First-principles data

KRaCl₃ (space group R3̄, no. 148) by r²SCAN+rVV10 → formation energy -2.59 eV per atom